Calculated properties

PBEsol run on PdBaO3 in P6322, No. 182 finished: unit cell volume (10 atoms) = 166.4 Å³
PET-OMat-S (machine-learned potential) run on MoBaAsO6 in P312, No. 149 finished: unit cell volume (Z = 1) = 136.3 Å³